Simulation summary

1. RbTlSe2 [I4/mcm]: HSEsol volume of the conventional unit cell 485.3 Å³, number of formula units Z 4
2. BaLaNiO4 [I4mm]: DFT-r2SCAN volume of the conventional unit cell (Z = 2) 193.1 Å³